First-principles data

* Ag2SeO4 [I-42m]: r2SCAN meta-GGA CV at 50 K 56.7 J/(mol K), CV at 100 K 87.5 J/(mol K), CV at 200 K 120.4 J/(mol K), CV at 298 K 139.3 J/(mol K), CV at 600 K 162.4 J/(mol K), CV at 1000 K 170.1 J/(mol K)
* trigonal NiTiTeO6 [P-31c]: r²SCAN+U CV at 50 K 18.9 J/(mol K), CV at 100 K 56.7 J/(mol K), CV at 200 K 122.4 J/(mol K), CV at 298 K 162.0 J/(mol K), CV at 600 K 205.2 J/(mol K), CV at 1000 K 216.9 J/(mol K)
* CeAsO4 [P21/c]: r²SCAN+U CV at 50 K 23.4 J/(mol K), CV at 100 K 55.2 J/(mol K), CV at 200 K 91.8 J/(mol K), CV at 298 K 112.2 J/(mol K), CV at 600 K 136.8 J/(mol K), CV at 1000 K 144.6 J/(mol K)
* Ba7Bi(BO3)6 [R-3]: r2SCAN meta-GGA CV at 50 K 163 J/(mol K), CV at 100 K 326 J/(mol K), CV at 200 K 480 J/(mol K), CV at 298 K 566 J/(mol K), CV at 600 K 701 J/(mol K), CV at 1000 K 758 J/(mol K)